1. MgNiP in P-6m2: TM volume of the unit cell 43.06 Å³, number of formula units Z 1
2. PbSn4Se5 in I4/mmm: PET-OMat-S (machine-learned potential) volume of the unit cell (Z = 2) 565.4 Å³
3. BaZnGeSb<sub>2</sub> in P-6m2: GGA-PBEsol volume of the unit cell (Z = 2) 325.9 Å³
4. Sr2MnTeO6 in I4/m: PET-OMat-S (machine-learned potential) (remark: not the ground state) volume of the unit cell (Z = 2) 270.0 Å³
5. K<sub>2</sub>Se<sub>3</sub> in Cmc2<sub>1</sub>: r²SCAN volume of the unit cell (20 atoms) 617.8 Å³
6. ScGaO<sub>3</sub> in R3c: SevenNet-0 (machine-learned potential) volume of the unit cell (hexagonal axes) 329.4 Å³, number of formula units Z 6
7. BaHBr<sub>2</sub> in P2/m: GGA-PBEsol volume of the unit cell 221.3 Å³, number of atoms in the cell 8, volume per atom 27.67 Å³
8. FeAl in P4/mmm: r²SCAN volume of the unit cell 25.26 Å³, number of formula units Z 1
9. PNO2F6 in C2/m: rVV10 (remark: doubtful: two programs disagree under rVV10) volume of the unit cell 237.6 Å³, number of formula units Z 2
10. kyawthuite (BiSbO<sub>4</sub>) in C2/c: rev-vdW-DF2 volume of the unit cell 318.2 Å³, number of atoms in the cell 24
11. HoNiGe2 in Cmcm: r²SCAN volume of the unit cell (16 atoms) 281.5 Å³
12. Ti<sub>2</sub>CuGa in P4/mmm: r²SCAN volume of the unit cell (4 atoms) 59.72 Å³
13. Bi<sub>2</sub>S<sub>2</sub>Se in Pnnm: r²SCAN volume of the unit cell (10 atoms) 301.1 Å³
14. In3GaAl2N6 in P3m1: HSE volume of the unit cell 156.4 Å³, number of atoms in the cell 12, volume per atom 13.04 Å³
15. CoNi<sub>2</sub>InSb in P3m1: PET-OMat-S (machine-learned potential) volume of the unit cell (Z = 1) 78.55 Å³
16. MgLa<sub>3</sub>Fe in Pm-3m: r²SCAN volume of the unit cell (Z = 1) 151.9 Å³
17. ZnTiF<sub>6</sub> in R-3: r²SCAN volume of the unit cell (hexagonal axes) 305.3 Å³, number of atoms in the cell 24
18. SnGeSi in Pmm2: GFN1-xTB (tight binding) volume of the unit cell 311.8 Å³, number of atoms in the cell 12, volume per atom 25.99 Å³
19. Cu<sub>3</sub>TaTe<sub>4</sub> in P-43m: rSCAN volume of the unit cell (Z = 1) 211.8 Å³, volume per atom 26.48 Å³
20. Al5CuSe6S2 in R3m: r²SCAN volume of the unit cell (hexagonal axes, Z = 3) 840.4 Å³
21. Au<sub>8</sub>Ga<sub>2</sub>Sb in C2/m: MACE-MPA-0 (machine-learned potential) volume of the unit cell (22 atoms) 413.1 Å³
22. fluorite NpO<sub>2</sub>: rVV10+U volume of the unit cell (Z = 4) 167.9 Å³
23. Sc<sub>2</sub>V<sub>2</sub>O<sub>7</sub> in Fd-3m: r2SCAN+U volume of the unit cell (Z = 8) 910.8 Å³
24. Li<sub>2</sub>SnWO<sub>6</sub> in R3: GGA-PBEsol volume of the unit cell (hexagonal axes) 313.3 Å³, number of atoms in the cell 30